First-principles data

formula  space group  method  mobility of holes at 900 K by AMSET [cm²/(V s)]  peak power factor with holes at 900 K by AMSET [μW/(cm K²)]  Seebeck coefficient with 10¹⁹ holes per cm³ at 900 K by AMSET [μV/K]  peak figure of merit with holes at 900 K for an assumed lattice  mobility of holes at 900 K by AMSET along the second-best axis [cm²/(V s)]  rate at which polar phonons scatter holes in the pure crystal at 900 K [per ps]
Y5ScN6  C2/m, No. 12  AMSET without the carriers' screening of phonons (r2SCAN's bands fitted to HSE06's, with spin-orbit coupling)  11  20.7  448  0.82  11  270.1